compound & symmetry & functional & POP share of the total hole scattering rate at 900 K (pure crystal) [%] & AMSET p-type PF_best/PF_worst at 900 K and the optimal doping for the best axis & maximum p-type power factor along the best axis at 900 K from AMSET [μW/(cm K²)] & AMSET electrical conductivity at 900 K for a hole concentration of 10¹⁹ cm⁻³ [S/cm] & AMSET carrier mobility at a p-type doping level of 10¹⁹ cm⁻³ and T = 900 K [cm²/(V s)] \\
\hline
Ba2InO3F & P4/nmm & AMSET without the carriers' screening of phonons (r2SCAN's bands fitted to HSE06's, with spin-orbit coupling) & 99 & 1000 & 3.2 & 3 & 2 \\